DFT results

[HSE] yttrium aluminum nitride YAl7N8 [Cm, #8], N 1s photoelectron line: binding energy from the valence band top = 393.88 eV
[r²SCAN] perovskite gadolinium scandate, Sc 2p photoelectron line, reference: scandium, in space group 194: binding energy from the valence band top = 397.96 eV, binding energy shift = -0.34 eV, initial state part of the shift = -2.95 eV, screening part of the shift = 2.60 eV
[HSE] YAG (YAG), Y 3d5/2 photoelectron line: binding energy from the valence band top = 153.08 eV
[HSE] stannite Cu2ZnSiTe4 [I-42m], Cu 2p3/2 core level: binding energy from the valence band top = 930.24 eV
[r²SCAN] α-magnesium bismuthide [P-3m1, #164], Bi 4f photoelectron line, reference: bismuth, in space group 166: binding energy from the valence band top = 156.49 eV, binding energy shift = -0.51 eV, initial state part of the shift = -0.68 eV, screening part of the shift = 0.17 eV
[HSE] h-BN [P63/mmc], N 1s core level: binding energy from the valence band top = 395.35 eV
[r²SCAN+U] magnesium vanadium oxide Mg2VO3 [P-3m1, #164], O 1s photoelectron line: binding energy from the valence band top = 531.24 eV
[r²SCAN] bismuth indate [Pnma, #62], In 3d photoelectron line, reference: indium, in space group 139: binding energy from the valence band top = 443.05 eV, binding energy shift = -0.85 eV, initial state part of the shift = -2.32 eV, screening part of the shift = 1.47 eV
[HSE] PtS [P42/m], S 2p3/2 core level: binding energy from the valence band top = 161.72 eV
[r²SCAN] Li2O [Fm-3m], O 1s core level, reference: IrO2, in space group 136: binding energy from the valence band top = 528.03 eV, binding energy shift = -1.97 eV, initial state part of the shift = -4.48 eV, screening part of the shift = 2.51 eV
[HSE] α-B2O3 [P3121], O 1s core level: binding energy from the valence band top = 527.81 eV
[r²SCAN] orthorhombic barium orthosilicate [Pnma, #62], O 1s photoelectron line, reference: IrO2, in space group 136: binding energy from the valence band top = 528.07 eV, binding energy shift = -1.93 eV, initial state part of the shift = -4.07 eV, screening part of the shift = 2.14 eV
[HSE] tin tantalum oxide SnTa2O6 [C2/c, #15], Sn 3d5/2 photoelectron line: binding energy from the valence band top = 482.27 eV
[HSE] sodalite-type tetracalcium trialuminate, Ca 2p3/2 photoelectron line: binding energy from the valence band top = 342.84 eV
[HSE] ordered Hg0.5Cd0.5Te [P-4m2, #115], Cd 3d5/2 photoelectron line: binding energy from the valence band top = 402.28 eV